We ran PBE on Y₃Sb (Pm3̄m) and found that its magnetic moment is 0.00 μB/formula unit. When Sc3ZnB4 (Pmmm) is calculated with r2SCAN, the magnetic moment is 0.00 μB per formula unit. We ran r2SCAN on MgAl₂GeN₄ (Pmn2₁) and found that its net magnetic moment is 0.00 μB/formula unit. When Fe4RuIrAl6 (I4/mmm) is calculated with LDA (remark: another spin order may be lower), the magnetic moment is 2.68 μB per formula unit. We ran r2SCAN on AcRhSi (P4/nmm) and found that its magnetic moment is 0.00 μB per formula unit. When CsScCuF₆ (P312) is calculated with r2SCAN (remark: another spin order may be lower), the total spin moment is 1.00 μB/formula unit. We ran AM05 on Ru₂VSi (Fm3̄m) (remark: in its own antiferromagnetic order) and found that its total magnetic moment per formula unit is 0.00 μB. When Sc3Al5O12 (Ia-3d) is calculated with r2SCAN, the total spin moment is 0.00 μB per formula unit.